Calculated properties

Pt2CuAl (P4/mmm) by DFT-r2SCAN → unit cell volume (Z = 1) 55.06 Å³
InSi (P-3m1) by DFT-r2SCAN → unit cell volume 92.16 Å³, number of atoms in the cell 4, volume per atom 23.04 Å³
InAcSrO$_{4}$ (C2/m) by DFT-r2SCAN → unit cell volume (Z = 4) 446.9 Å³
4H-Ag (P63/mmc) by CHGNet 0.3.0 (machine-learned potential) → unit cell volume (4 atoms) 71.94 Å³, volume per atom 17.99 Å³
Zn$_{2}$GeSiAs$_{4}$ (I$\bar{4}$) by DFT-PBEsol → unit cell volume 350.5 Å³, number of formula units Z 2
SrIn2As2 (P63/mmc) by DFT-r2SCAN → unit cell volume 285.2 Å³, number of atoms in the cell 10, volume per atom 28.52 Å³
Sb$_{4}$O$_{4}$Se$_{3}$ (Amm2) by DFT-r2SCAN → unit cell volume 418.9 Å³, number of atoms in the cell 22
GeSi$_{3}$ (R3m) by MACE-MPA-0 (machine-learned potential) → unit cell volume (hexagonal axes, 12 atoms) 253.0 Å³, volume per atom 21.08 Å³
In$_{2}$LiSe$_{3}$I (P1) by PET-MAD-S 1.6 (machine-learned potential) → unit cell volume (Z = 1) 212.7 Å³
TaK$_{2}$Cl$_{6}$ (I4/mmm) by DFT-r2SCAN → unit cell volume (18 atoms) 493.4 Å³, volume per atom 27.41 Å³
Cu$_{2}$SrBa (P6$_{3}$mc) by DFT-r2SCAN → unit cell volume 267.1 Å³, number of atoms in the cell 8
Pt$_{7}$MgSb$_{2}$P$_{2}$ (I4/mmm) by DFT-r2SCAN → unit cell volume 438.2 Å³, number of formula units Z 2